A15 Ti3Au by r²SCANh → magnetic moment 0.11 μB per formula unit
NdAlH6 (R-3m, #166) by PBEsol (remark: other calculations of this phase find no net moment) → magnetic moment 3.00 μB per formula unit